Calculated properties

Crystal; Symmetry; System; Theory; Remark; Result
RbK6O2; Ibam, #72; -; r²SCAN+rVV10; -; average volume per atom 53.0 Å³/atom
Sr4TiRuO8; Cmmm; -; r²SCAN; -; "average Bader volume per Sr atom 16.4 Å^3; average Bader volume per Ti atom 6.7 Å^3; average Bader volume per Ru atom 10.1 Å^3; average Bader volume per O atom 13.7 Å^3"
Sr2GaAlSe5; Cmc21, #36; Li_Sr defect, position 4a, x/a = 0, y/b = 0.12, z/c = 0; r²SCAN+rVV10 with HSE06 band edges; further charges may be stable; "unpaired-electron count n_unp at a net charge of 0 1; unpaired-electron count n_unp at a net charge of -1 0.00"
WMo2CrC4; Amm2, #38; -; MACE-MPA-0 (machine-learned potential); -; average volume per atom 9.9 Å³/atom